Computed values

- cubic Ru2MnW (Fm-3m): r2SCAN + SOC orbital moment of Mn for a-axis magnetisation 0.017 Bohr magnetons, orbital moment of Ru for a-axis magnetisation 0.011 Bohr magnetons
- monoclinic Al5In3N8 (Cm), Sn_Al center (site 4 of 5), 1 in 10: DFT (LDA) (remark: doubtful) net spin magnetisation per cell 0.000 Bohr magnetons, highest spin magnetic moment among all atomic sites 0.000 Bohr magnetons
- tetragonal CoTa4Si (P4/nbm): DFT-r2SCAN E_f -0.4 eV/atom
- triclinic C4H17MnN3O10S (P-1): r2SCAN+U+rVV10 shifted to the HSE06 gap direct optical absorption onset E_onset at 1 μm⁻¹ 3.96 eV, calculated energy difference ΔE (absorption onset minus band gap) 0.56 eV, direct optical absorption onset E_onset at 10 μm⁻¹ 4.02 eV, α_direct at λ = 589 nm 0.00 per μm, η_max of an ideal 0.5 μm thick solar cell (direct transitions only) 0.2 %
- orthorhombic Al2PdHf (Cmcm): DFT-r2SCAN DOS(E_F) 0.32 per eV per atom
- rhombohedral BiAgO3 (R-3): r2SCAN + SOC (remark: The undoped crystal's own electrons and holes change the coefficient by 10 μV/K or more up to 10²¹ per cm³ at 300 K, up to 10²¹ at 600 K and up to 10²¹ at 900 K, and the second set's often at heavier doping and lower temperature too. Those values, of which some even have their sign reversed, hang on the overlap, and on giving electrons and holes the same relaxation time. r2SCAN can close a real gap. HSE06 gives these bands no gap) intrinsic a-axis thermopower at 300 K -35 μV/K, intrinsic a-axis thermopower at 600 K -52 μV/K, intrinsic a-axis thermopower at 900 K -59 μV/K, undoped c-axis Seebeck coefficient at 300 K 12 μV/K, undoped c-axis Seebeck coefficient at 600 K -23 μV/K, undoped c-axis Seebeck coefficient at 900 K -35 μV/K
- trigonal AlFe8Ti3 (P3m1): r2SCAN + SOC μ₀M_spin 1.04 T
- tetragonal PuLi3O4 (I4/mmm): DFT-r2SCAN CBM effective mass 7.00 m_0
- rhombohedral Sc3CeK3Se8 (R-3m): r2SCAN+rVV10 effective hole mass parallel to the ab plane 0.69 m_0, m_h* along c 15 m_0
- Al2GeO4F2 (Pnma), F on O's site, site 4c at 0.03 0.25 0.28, in the growth that favours it most: r2SCAN with HSE06 band edges formation energy at the VBM for charge state +1 -2.35 eV, formation energy at the VBM for charge state 0 2.53 eV, formation energy at the VBM for charge state -1 7.74 eV
- rhombohedral Ir5Y2B2 (R-3m), Mössbauer hyperfine parameters of 193Ir: DFT-r2SCAN average Mössbauer isomer shift (IS) referenced to iridium metal 0.34 mm/s
- monoclinic Li2B6O9F2 (Cc): DFT-r2SCAN elastic stiffness C44 18.4 GPa, elastic stiffness C55 19.6 GPa, elastic stiffness C66 36.4 GPa, elastic stiffness C15 11.7 GPa, elastic stiffness C25 13.0 GPa, elastic stiffness C35 22.8 GPa
- monoclinic WSe3 (P2_1/m): r2SCAN+rVV10 crystal density 7.75 g/cm^3, formation energy with respect to competing phases 214 meV atom⁻¹, cohesion energy 4.37 eV/atom, total density of states (TDOS) at E_F 0.23 per eV per atom
- Hf–Y–Mg–O–N glass (24.8 at.% Hf, 8 at.% Y, 7.2 at.% Mg, 42 at.% O and 18 at.% N): r2SCAN+rVV10 (remark: a learned potential made the glass; this method failed its lab check; its conductivities tend to be low) Allen-Feldman thermal conductivity at 600 K 0.915 W/(m K)
- Ruddlesden-Popper Ba2SnO4 (I4/mmm), Sc substituting for Ba, 1 in 10: MACE-MPA-0 (machine-learned potential) energy of substitution -0.3 eV
- orthorhombic MgCa2Sb2 (Cmc2_1): r2SCAN + SOC (remark: The undoped crystal's own electrons and holes change the coefficient by 10 μV/K or more up to 10¹⁸ per cm³ at 900 K, and the second set's often at heavier doping and lower temperature too. Those values hang on the gap, and on giving electrons and holes the same relaxation time. r2SCAN usually makes a gap too narrow. HSE06 gives these bands a gap of 0.85 eV) intrinsic a-axis thermopower at 600 K -537 μV/K, intrinsic a-axis thermopower at 900 K -388 μV/K, undoped b-axis Seebeck coefficient at 900 K 105 μV/K, undoped c-axis Seebeck coefficient at 600 K 400 μV/K, undoped c-axis Seebeck coefficient at 900 K 261 μV/K
- BaPdTeO6 (P312), Pd on Ba's site, in equilibrium with the phases into which the crystal would decompose: r2SCAN with HSE06 band edges (remark: further charges may be stable) formation energy (E_F = E_g/2) 2.68 eV
- orthorhombic GaHf2Ge3 (Amm2): DFT-r2SCAN E_f -0.5 eV/atom
- rhombohedral CrCaBr6 (R-3): DFT-HSE06 second-order elastic constant C11 33.47 GPa, second-order elastic constant C12 14.54 GPa, second-order elastic constant C13 15.43 GPa, second-order elastic constant C33 38.29 GPa, highest spin magnetic moment among all atomic sites 3.008 Bohr magnetons
- tetragonal AlGaCo2 (P4/mmm): DFT-r2SCAN Curie–Weiss θ -206 K
- rhombohedral WNbHfC2 (R3m): DFT-r2SCAN calculated band-gap energy 0.0 eV
- Zn3Zr2TiN6 (Pna21): r2SCANh calculated band-gap energy 3.5 eV
- tetragonal Mn2RbCs2F7 (I4/mmm): r2SCAN+U V/N 18 A^3/atom
- hexagonal CuAgCa2P2 (P-6m2): DFT (LDA) (remark: without LO-TO splitting) maximum zone-center phonon frequency (no LO-TO splitting) 347 cm-1